When tetragonal CaMnSO₂ [P4/mmm] is calculated with MACE-MPA-0 (machine-learned potential), the unit-cell volume (5 atoms) is 72.97 Å³ and the volume per atom is 14.59 Å³. We ran r2SCAN+D3(BJ) on triclinic C₂₈H₂₄N₂O₄S₄ [P1̄] (remark: doubtful: the cell isn't fully relaxed) and found that its unit-cell volume (Z = 1) is 623.9 Å³. When hexagonal magnesium tin oxide (MgSnO₂) [P6̄m2] is calculated with GGA-PBE, the unit-cell volume is 63.88 Å³ and the number of atoms in the cell is 4. When tetragonal Nb-Mo compound Nb₅Mo₄ [I4/mmm] is calculated with r²SCAN, the unit-cell volume is 303.2 Å³ and the number of atoms in the cell is 18. When C9H10O3 [P21] is calculated with r2SCAN+rVV10, the unit-cell volume (Z = 2) is 394.7 Å³. When trigonal platinum tin molybdenum sulfide (PtSnMoS₆) [P312] is calculated with r2SCAN+rVV10, the unit-cell volume (Z = 1) is 188.6 Å³. We ran rev-vdW-DF2 on monoclinic hafnium tantalum telluride (Hf₂TaTe₆) [C2/m] and found that its unit-cell volume (18 atoms) is 529.6 Å³ and its volume per atom is 29.42 Å³. When FeIr7 [Fm-3m] is calculated with HISS (remark: not the ground state), the unit-cell volume is 441.1 Å³ and the number of atoms in the cell is 32. When Bi2NiMnO6 [C2/c] is calculated with r2SCAN+U, the unit-cell volume (Z = 4) is 469.6 Å³ and the volume per atom is 11.74 Å³. We ran EAM (force field) on B11 TiCu and found that its unit-cell volume is 59.39 Å³ and its number of formula units Z is 2. We ran GGA-PBEsol on hexagonal La-Ga compound LaGa₂ [P6/mmm] and found that its unit-cell volume (Z = 1) is 69.13 Å³. We ran PET-OMat-S (machine-learned potential) on monoclinic lutetium tantalum selenide (LuTaSe₄) [P2/c] and found that its unit-cell volume (Z = 2) is 297.9 Å³ and its volume per atom is 24.83 Å³. When tetragonal tungsten rhodium phosphide (W₃RhP₂) [P4₂/mmc] is calculated with r2SCAN+rVV10, the unit-cell volume is 176.2 Å³, the number of atoms in the cell is 12 and the volume per atom is 14.68 Å³. When tetragonal strontium titanium tantalum oxide (Sr₂TiTaO₆) [P4/mmm] is calculated with GGA-PBEsol, the unit-cell volume (10 atoms) is 124.8 Å³. We ran GGA-PBEsol on Nb3VN4 [P-6m2] and found that its unit-cell volume is 79.58 Å³ and its number of formula units Z is 1. We ran PET-OMat-S (machine-learned potential) on rhombohedral SbGa₄P₃As₂ [R3m] and found that its unit-cell volume (hexagonal axes) is 718.7 Å³ and its number of atoms in the cell is 30. When trigonal Al₃Ga₃P₄As₂ [P3m1] is calculated with GGA-PBEsol, the unit-cell volume (Z = 1) is 253.3 Å³. When rhombohedral cesium thulium oxide (CsTmO₂) [R3̄m] is calculated with r²SCAN, the unit-cell volume (hexagonal axes) is 213.2 Å³ and the number of atoms in the cell is 12. When tetragonal Ba₂CuInO₃S [P4/nmm] is calculated with MACE-MPA-0 (machine-learned potential), the unit-cell volume is 295.4 Å³ and the number of atoms in the cell is 16. We ran PET-MAD-S 1.6 (machine-learned potential) on tetragonal sodium lithium fluoride (NaLi₂F₃) [I4/mmm] and found that its unit-cell volume is 116.6 Å³, its number of atoms in the cell is 12 and its volume per atom is 9.717 Å³. We ran r²SCAN on Cu2CdSiSeS3 [Pmn21] and found that its unit-cell volume (16 atoms) is 317.9 Å³. We ran HISS on orthorhombic Ti-W-Pt-Al compound TiWPtAl₅ [Pmm2] and found that its unit-cell volume is 119.5 Å³, its number of atoms in the cell is 8 and its volume per atom is 14.94 Å³. We ran r2SCAN+rVV10 on hexagonal Nb₃SeS₃ [P6₃/m] and found that its unit-cell volume is 283.9 Å³ and its number of formula units Z is 2. We ran MACE-MPA-0 (machine-learned potential) on orthorhombic tantalum vanadium boride (TaVB₄) [Pmma] and found that its unit-cell volume (Z = 2) is 101.9 Å³. We ran r2SCAN+rVV10 on Ba2O [P-3m1] and found that its unit-cell volume is 96.09 Å³ and its number of formula units Z is 1. When cubic Rb₂SeCl₆ [Fm3̄m] is calculated with GGA-PBEsol, the unit-cell volume is 988.9 Å³, the number of formula units Z is 4 and the volume per atom is 27.47 Å³. When rhombohedral lead zinc sulfide (PbZn₆S₇) [R3m] is calculated with r²SCAN, the unit-cell volume (hexagonal axes) is 890.4 Å³ and the number of formula units Z is 3. We ran r2SCAN+rVV10 on orthorhombic cesium copper vanadium telluride (CsCu₂VTe₄) [Ama2] and found that its unit-cell volume is 983.7 Å³ and its number of formula units Z is 4. When TiSiTa2C4 [P2/m] is calculated with PET-MAD-S 1.6 (machine-learned potential), the unit-cell volume is 83.20 Å³ and the number of formula units Z is 1. When ZnNi4O7 [C2/c] is calculated with PBE+U, the unit-cell volume (Z = 4) is 591.4 Å³ and the volume per atom is 12.32 Å³. When tetragonal LiScO₂ (lithium scandate) [I4₁/amd] is calculated with r²SCAN, the unit-cell volume is 162.1 Å³, the number of formula units Z is 4 and the volume per atom is 10.13 Å³. When orthorhombic Fe-Co-Sn compound FeCo₂Sn₃ [Cmmm] is calculated with r²SCAN, the unit-cell volume is 209.8 Å³ and the number of formula units Z is 2.